Calculated properties

According to r2SCAN meta-GGA, Ni2AlSi3 (space group C2221) has a colour parameter L* of 74, a CIE 1976 a* coordinate of -2, a CIE 1976 b* coordinate of -2 and a chroma C* of 3.
According to MACE-MPA-0+D3(BJ) (machine-learned potential), a 2D sheet of Sn₂ZnO₃ (space group Pmn2₁, No. 31) (1 ML) has a cleavage energy of 0.29 J/m².
At the DFT (PBEsol) level, Ti2NiAl3 (space group R-3m) shows an electronic density of states near the Fermi level (within about 0.2 eV) of 1.067 states/eV per atom, a modulus of rigidity (Hill average) of 96.63 GPa, an isotropic Young's modulus in the Voigt–Reuss–Hill (VRH) scheme of 234.7 GPa, a C11 of 264.4 GPa, a C12 of 57.92 GPa and a C13 of 79.50 GPa.
At the r2SCAN meta-GGA level, LaScGa (space group P4/nmm, No. 129) shows a net magnetization of 0.33 Bohr magnetons per atom.
According to HSE06 with spin–orbit coupling, the junction between GaAs₀.₅₆₂₅P₀.₄₃₇₅ and Al₀.₂₅Ga₀.₇₅As, (001) orientation, at the in-plane lattice constant of GaAs has an Ec(second layer) - Ec(first layer) of -0.072 eV, an Ev(first layer) - Ev(second layer) of 0.024 eV, a calculated band gap Eg of the first layer of 1.672 eV and a calculated band gap Eg of the second layer of 1.623 eV.
At the r2SCAN+rVV10 level, C₁₄H₁₀Br₂Cu₂N₄ (space group P2₁/c, No. 14) shows a Br NQCC (absolute value) of 90.0 MHz and a frequency of the uppermost Br NQR line of 46.6 MHz.
At the r2SCAN+U level, the (001) surface plane of BaMn₂Si₂O₇ (space group C2/c, No. 15) (terminated by MnO over O, from the bulk band edges) shows a surface electron affinity of 1.76 eV.
According to PET-MAD-S 1.6 (machine-learned potential), InGaAlAs3 (space group I4mm) has a ΔHf of -0.17 eV/atom.